Crystal, Space group, Functional, Result
yttrium zinc nitride (Y3ZnN), "Pm-3m, cubic", r2SCAN, unit-cell volume 108.1 Å³; number of formula units Z 1
palladium platinum nickel germanide (PdPtNi2Ge2), "P4mm, tetragonal", r2SCAN, conventional cell volume 81.17 Å³; number of formula units Z 1
indium gallium nitride (In2Ga3N5), "R3m, rhombohedral", SevenNet-l3i5 (machine-learned potential), cell volume V (hexagonal axes) 403.7 Å³; number of atoms in the cell 30
intermetallic Ti2Pt3Al, "Cmmm, orthorhombic", r2SCAN, cell volume 362.6 Å³; number of atoms in the cell 24; volume per atom 15.11 Å³
sodium silver fluoride (Na2Ag2F13), "P1, triclinic", r2SCAN, conventional cell volume 243.4 Å³; number of atoms in the cell 17
intermetallic Ca3Zn6Ga5, "C2/m, monoclinic", r2SCAN, volume of the conventional unit cell (Z = 2) 531.4 Å³
Cd2SnGeP4, "Ama2, orthorhombic", PBEsol, cell volume (32 atoms) 763.2 Å³
strontium cobalt oxide (Sr3CoO5), "P-3, trigonal", r²SCAN+U, unit-cell volume (18 atoms) 280.3 Å³